Calculated properties

Calculations on Ag$_3$Te$_2$ (P4mm, #99) with r²SCAN+rVV10 yield a CIELAB lightness L* of 59, a CIELAB a* of -4, a CIE 1976 b* coordinate of -10 and a metric chroma C*$_{ab}$ of 11.